Calculations on Sn2CuSb3 (space group Cm, monoclinic) (under biaxial strain of -0.5% in the (001) plane) with vdW-DF yield a calculated bandgap of 0.00 eV.